At the HSE06 level, MoZr2HfN4 (space group P-6m2, no. 187) shows a unit cell volume of 89.83 Å³ and a number of formula units Z of 1.

According to r2SCAN, Ba2InTaO6 (barium indium tantalate) (space group Fm-3m, no. 225) has a unit cell volume (Z = 4) of 572.8 Å³ and a volume per atom of 14.32 Å³.

According to r2SCAN, Ga3CuP2S2 (space group P-4m2, no. 115) has a unit cell volume of 155.5 Å³ and a number of formula units Z of 1.

According to r2SCAN+SOC, Cu4Ca4Sb3As (space group I4mm, no. 107) has a unit cell volume of 530.3 Å³ and a number of formula units Z of 2.

At the GFN1-xTB (tight binding) level, GaAlIn2N4 (space group Pm, no. 6) shows a unit cell volume of 117.7 Å³ and a number of atoms in the cell of 8.

According to r2SCAN+U, Cr8MnCu7O32 (space group P-1, no. 2) has a unit cell volume of 568.3 Å³ and a number of atoms in the cell of 48.

At the PBEsol level, Re2Bi5O12 (space group C2/m, no. 12) shows a unit cell volume of 546.1 Å³, a number of formula units Z of 2 and a volume per atom of 14.37 Å³.

At the PBE level, NiCoRuGe6 (space group C2/c, no. 15) shows a unit cell volume (36 atoms) of 581.9 Å³ and a volume per atom of 16.16 Å³.

According to PBE, Na2CO3 (sodium carbonate) (space group C2/m, no. 12) has a unit cell volume (Z = 4) of 287.2 Å³ and a volume per atom of 11.97 Å³.

At the PBE+U level, Au7LaEu (space group R-3m, no. 166) shows a unit cell volume (hexagonal axes) of 1197 Å³ and a number of atoms in the cell of 54.

According to revTPSS, OsCeSi3 (space group I4mm, no. 107) has a unit cell volume (10 atoms) of 171.6 Å³ and a volume per atom of 17.16 Å³.

According to PBEsol, V2CSb (space group P63/mmc) has a unit cell volume of 105.6 Å³, a number of atoms in the cell of 8 and a volume per atom of 13.20 Å³.

At the SCAN level, B2 CoFe (space group Pm-3m, no. 221) shows a unit cell volume (2 atoms) of 22.44 Å³.

According to r2SCAN+rVV10, PaCsTe3 (space group Pm-3m, no. 221) has a unit cell volume (Z = 1) of 206.6 Å³ and a volume per atom of 41.33 Å³.

At the PBEsol level, Al4ScN5 (space group Imm2, no. 44) (remark: doubtful: it relaxed to a cell whose proportions differ from the given one's by over 8%) shows a unit cell volume of 223.5 Å³ and a number of formula units Z of 2.

At the MACE-MPA-0 (machine-learned potential) level, Zr3Ge3N8 (space group R3, no. 146) shows a unit cell volume (hexagonal axes) of 545.5 Å³, a number of atoms in the cell of 42 and a volume per atom of 12.99 Å³.

At the r2SCAN level, Mo5GeSi4 (space group P4/mmm) shows a unit cell volume (10 atoms) of 141.4 Å³.

At the MACE-MPA-0 (machine-learned potential) level, TlCsBr3 (space group Fm-3m, no. 225) shows a unit cell volume (Z = 8) of 1681 Å³.

At the PET-OMat-S (machine-learned potential) level, ZrRu2In (space group Fm-3m) shows a unit cell volume (Z = 4) of 273.3 Å³ and a volume per atom of 17.08 Å³.

According to PET-OMat-S (machine-learned potential), Al2Nb (space group P6/mmm, no. 191) has a unit cell volume (3 atoms) of 49.26 Å³.

At the LDA level, Ag4SO (space group P-43m, no. 215) shows a unit cell volume of 122.0 Å³ and a number of atoms in the cell of 6.

At the r2SCAN level, Zn2Na2Si2O7 (space group C2, no. 5) shows a unit cell volume of 331.0 Å³ and a number of atoms in the cell of 26.

According to r2SCAN, SnAl3Au4 (space group Pmm2, no. 25) has a unit cell volume (8 atoms) of 145.5 Å³.

At the PBEsol level, Y3ScPt4Bi4 (space group P-43m) shows a unit cell volume of 287.7 Å³ and a number of atoms in the cell of 12.

At the HSE06 level, SnHf2O6 (space group Pbcn, no. 60) shows a unit cell volume of 436.3 Å³ and a number of formula units Z of 4.

At the EAM (force field) level, Fe3PdNi6 (space group P21/m) shows a unit cell volume of 233.3 Å³, a number of formula units Z of 2 and a volume per atom of 11.66 Å³.

At the r2SCAN+rVV10 level, In2SbAs (space group I-42d) shows a unit cell volume of 499.8 Å³, a number of formula units Z of 4 and a volume per atom of 31.24 Å³.

At the r2SCAN+U level, CsMnCl3 (cesium manganese chloride) (space group R-3m, no. 166) shows a unit cell volume (hexagonal axes) of 1282 Å³, a number of formula units Z of 9 and a volume per atom of 28.48 Å³.

According to r2SCAN, Y2Pt4AgAl3 (space group P-4m2) has a unit cell volume of 185.5 Å³ and a number of atoms in the cell of 10.

According to SevenNet-0 (machine-learned potential), HfMnAu4 (space group P4/mmm) has a unit cell volume (6 atoms) of 108.0 Å³.

According to PBEsol, AlGa3SbAs3 (space group Pm, no. 6) has a unit cell volume of 193.1 Å³, a number of formula units Z of 1 and a volume per atom of 24.14 Å³.

According to PET-OMat-S (machine-learned potential), Pb2Si4C5Ge (space group Cm, no. 8) has a unit cell volume (24 atoms) of 345.3 Å³.